Simulation summary

Ti2Si3As (space group I-4m2) was studied in r2SCAN, where its cell volume (Z = 6) equals 537.8 Å³.

BaV2Sb2 (space group I4/mmm) was studied in r2SCAN, where its unit cell volume (Z = 2) equals 281.0 Å³ and its volume per atom equals 28.10 Å³.